Simulation summary

HgGeSe (C2/m), holes; r²SCAN + spin-orbit coupling (remark: The undoped crystal's own electrons and holes change the coefficient by 10 μV/K or more up to 10²⁰ per cm³ at 300 K, up to 10²⁰ at 600 K and up to 10²⁰ at 900 K, and the second set's often at heavier doping and lower temperature too. Those values, of which some even have their sign reversed, hang on the overlap, and on giving electrons and holes the same relaxation time. r2SCAN can close a real gap. HSE06 gives these bands no gap); thermoelectric power at 300 K and a carrier density of 1e+18 cm⁻³ -19 μV/K; thermoelectric power at 300 K and a carrier density of 1e+19 cm⁻³ -19 μV/K; thermoelectric power at 300 K and a carrier density of 1e+20 cm⁻³ -16 μV/K
ordered Ga0.5Al0.5Te (P-6m2), CB electrons; HSE06 + spin-orbit coupling; thermoelectric power at 300 K and a carrier density of 1e+18 cm⁻³ -498 μV/K; thermoelectric power at 300 K and a carrier density of 1e+19 cm⁻³ -302 μV/K; thermoelectric power at 300 K and a carrier density of 1e+20 cm⁻³ -120 μV/K; thermoelectric power at 300 K and a carrier density of 1e+21 cm⁻³ -36 μV/K
NbCoSi (Pnma), holes; r²SCAN + spin-orbit coupling (remark: The undoped crystal's own electrons and holes change the coefficient by 10 μV/K or more up to 10²¹ per cm³ at 300 K, up to 10²¹ at 600 K and up to 10²¹ at 900 K, and the second set's often at heavier doping and lower temperature too. Those values, of which some even have their sign reversed, hang on the overlap, and on giving electrons and holes the same relaxation time); thermoelectric power at 300 K and a carrier density of 1e+18 cm⁻³ 9 μV/K; thermoelectric power at 300 K and a carrier density of 1e+19 cm⁻³ 9 μV/K; thermoelectric power at 300 K and a carrier density of 1e+20 cm⁻³ 9 μV/K; thermoelectric power at 300 K and a carrier density of 1e+21 cm⁻³ 6 μV/K
AgIn2AsTe2 (I-4m2), CB electrons; HSE06 + spin-orbit coupling; thermoelectric power at 300 K and a carrier density of 1e+18 cm⁻³ -131 μV/K; thermoelectric power at 300 K and a carrier density of 1e+19 cm⁻³ -45 μV/K
Zr(AsO4)F (C2/m), CB electrons; r²SCAN + spin-orbit coupling; thermoelectric power at 300 K and a carrier density of 1e+18 cm⁻³ -651 μV/K; thermoelectric power at 300 K and a carrier density of 1e+19 cm⁻³ -456 μV/K; thermoelectric power at 300 K and a carrier density of 1e+20 cm⁻³ -278 μV/K; thermoelectric power at 300 K and a carrier density of 1e+21 cm⁻³ -128 μV/K
(NH4)2NaInF6 (Fm-3m), holes; r²SCAN + spin-orbit coupling (remark: The holes are so heavy that they may hop rather than move in bands, which the calculation assumes); thermoelectric power at 300 K and a carrier density of 1e+18 cm⁻³ 885 μV/K; thermoelectric power at 300 K and a carrier density of 1e+19 cm⁻³ 687 μV/K; thermoelectric power at 300 K and a carrier density of 1e+20 cm⁻³ 488 μV/K; thermoelectric power at 300 K and a carrier density of 1e+21 cm⁻³ 290 μV/K
alpha-P3N5 (C2/c), holes; r²SCAN + spin-orbit coupling; thermoelectric power at 300 K and a carrier density of 1e+18 cm⁻³ 499 μV/K; thermoelectric power at 300 K and a carrier density of 1e+19 cm⁻³ 304 μV/K; thermoelectric power at 300 K and a carrier density of 1e+20 cm⁻³ 130 μV/K
TiRuRhAl (F-43m), holes; r²SCAN + spin-orbit coupling (remark: The undoped crystal's own electrons and holes change the coefficient by 10 μV/K or more up to 10¹⁹ per cm³ at 300 K, up to 10²⁰ at 600 K and up to 10²⁰ at 900 K, and the second set's often at heavier doping and lower temperature too. Those values, of which some even have their sign reversed, hang on the gap, and on giving electrons and holes the same relaxation time. HSE06 gives these bands a gap of 0.45 eV); thermoelectric power at 300 K and a carrier density of 1e+18 cm⁻³ -35 μV/K; thermoelectric power at 300 K and a carrier density of 1e+19 cm⁻³ 60 μV/K; thermoelectric power at 300 K and a carrier density of 1e+20 cm⁻³ 87 μV/K; thermoelectric power at 300 K and a carrier density of 1e+21 cm⁻³ 25 μV/K
Ti(PO4)F (C2/c), CB electrons; HSE06 + spin-orbit coupling; thermoelectric power at 300 K and a carrier density of 1e+18 cm⁻³ -675 μV/K; thermoelectric power at 300 K and a carrier density of 1e+19 cm⁻³ -477 μV/K; thermoelectric power at 300 K and a carrier density of 1e+20 cm⁻³ -283 μV/K; thermoelectric power at 300 K and a carrier density of 1e+21 cm⁻³ -117 μV/K
ZnSe (R3m), CB electrons; HSE06 + spin-orbit coupling; thermoelectric power at 300 K and a carrier density of 1e+18 cm⁻³ -242 μV/K; thermoelectric power at 300 K and a carrier density of 1e+19 cm⁻³ -86 μV/K; thermoelectric power at 300 K and a carrier density of 1e+20 cm⁻³ -23 μV/K
huntite-type YGa3(BO3)4, holes; HSE06 + spin-orbit coupling; thermoelectric power at 300 K and a carrier density of 1e+18 cm⁻³ 755 μV/K; thermoelectric power at 300 K and a carrier density of 1e+19 cm⁻³ 557 μV/K; thermoelectric power at 300 K and a carrier density of 1e+20 cm⁻³ 358 μV/K; thermoelectric power at 300 K and a carrier density of 1e+21 cm⁻³ 156 μV/K
ordered Ga0.875Al0.125Sb (F-43m), CB electrons; HSE06 + spin-orbit coupling; thermoelectric power at 300 K and a carrier density of 1e+18 cm⁻³ -223 μV/K; thermoelectric power at 300 K and a carrier density of 1e+19 cm⁻³ -169 μV/K; thermoelectric power at 300 K and a carrier density of 1e+20 cm⁻³ -70 μV/K